DFT results

Formula, Symmetry, Theory, Cell volume V [Å³], Number of atoms in the cell, Volume per atom [Å³]
cubic strontium tungsten aluminum oxide Sr2WAlO6, Fm-3m, GGA-PBEsol, 459.6, 40, 11.49